Calculated properties

* InGaPAs (space group Pmn21): PBEsol unit cell volume 190.8 Å³, number of formula units Z 2
* Al6Co2Ni intermetallic (space group P-31m): MEAM (force field) (remark: doubtful: it relaxed to a cell whose proportions differ from the given one's by over 8%) unit cell volume (Z = 1) 127.5 Å³, volume per atom 14.17 Å³
* mixed-valence perovskite CsAuI3: r²SCAN cell volume V (20 atoms) 853.8 Å³
* In2SeBr4 (space group I4/mmm): LDA volume of the unit cell (Z = 2) 428.5 Å³
* scandium osmium silicide ScOsSi (space group P-62m): PBEsol unit cell volume 135.4 Å³, number of formula units Z 3, volume per atom 15.04 Å³
* scandium indium aluminum nitride Sc3InAlN5 (space group R3m): r2SCAN+rVV10 cell volume (hexagonal axes, 30 atoms) 328.4 Å³
* SiSn (space group Cm): GFN1-xTB (tight binding) volume of the unit cell 321.1 Å³, number of formula units Z 6, volume per atom 26.76 Å³
* HfZr3V4Ge4 (space group I4mm): HSE12 volume of the conventional unit cell 396.9 Å³, number of atoms in the cell 24, volume per atom 16.54 Å³
* lithium niobium chloride LiNbCl6 (space group R-3): vdW-DF unit cell volume (hexagonal axes, 24 atoms) 605.6 Å³
* Li2Cd2GePo5 (space group C2): HSE06 cell volume V 701.6 Å³, number of atoms in the cell 20
* La3Zn3As3N2 (space group Pmmn): r2SCAN+rVV10 conventional cell volume (22 atoms) 448.8 Å³
* sodium iron oxide Na3Fe2O4 (space group C2/c): r²SCAN volume of the conventional unit cell 451.8 Å³, number of formula units Z 4
* Mg3Ir2PdIn3 intermetallic (space group P-62m): HSE06 unit cell volume (Z = 1) 158.9 Å³
* aluminum indium gallium phosphide AlIn2GaP4 (space group Pm): r²SCAN cell volume (8 atoms) 183.4 Å³
* Zr4RuOs3Fe4Sn4 (space group P-43m): r²SCAN cell volume V 255.8 Å³, number of formula units Z 1
* In7N3Sb2As2 (space group P1): PET-MAD-S 1.6 (machine-learned potential) unit cell volume 325.6 Å³, number of formula units Z 1
* Pd5Cu5Au2 intermetallic (space group C2/m): r²SCAN conventional cell volume (24 atoms) 336.5 Å³
* lead manganese oxide Pb2MnO4 (space group P-421c): PBE conventional cell volume (Z = 8) 886.5 Å³, volume per atom 15.83 Å³
* Z-phase NbCrN: SevenNet-0 (machine-learned potential) unit-cell volume (Z = 2) 68.37 Å³
* zirconium zinc carbide Zr2ZnC (space group P63/mmc): r²SCAN unit-cell volume (Z = 2) 136.7 Å³, volume per atom 17.09 Å³
* NbRuNiAl intermetallic (space group F-43m): r²SCAN cell volume V (16 atoms) 224.7 Å³
* half-Heusler LuAuSn: CHGNet 0.3.0 (machine-learned potential) unit-cell volume (12 atoms) 294.3 Å³
* NaAg3Cl4 (space group Pm-3m): PBE+D3(BJ) conventional cell volume (Z = 1) 170.5 Å³, volume per atom 21.31 Å³
* barium silver phosphide BaAg3P (space group Cmcm): r²SCAN unit cell volume (Z = 8) 971.2 Å³
* strontium tantalum oxide SrTa2O6 (space group C2/m): PBEsol unit-cell volume 263.4 Å³, number of atoms in the cell 18
* EuGe2-type CaSi2 (space group P-3m1): MACE-MPA-0 (machine-learned potential) cell volume 63.47 Å³, number of atoms in the cell 3
* barium strontium tin oxide Ba2SrSn3O9 (space group Cmmm): MACE-MPA-0 (machine-learned potential) unit-cell volume (30 atoms) 431.6 Å³, volume per atom 14.39 Å³
* SrPtAl3 intermetallic (space group I4mm): HSE06 cell volume (10 atoms) 208.1 Å³
* zinc oxide ZnO (space group P4/nmm): LDA (remark: doubtful: it relaxed to a cell whose proportions differ from the given one's by over 8%) conventional cell volume (4 atoms) 41.48 Å³
* strontium palladium platinum oxide SrPdPt2O6 (space group Cmmm): MACE-MPA-0 (machine-learned potential) unit-cell volume (20 atoms) 254.2 Å³
* titanium nickel silicide TiNiSi2 (space group P4/nmm): PET-OMat-S (machine-learned potential) unit cell volume (Z = 2) 106.9 Å³
* Ta3Cu2 intermetallic (space group I4/mmm): r2SCAN+rVV10 volume of the conventional unit cell (Z = 2) 154.1 Å³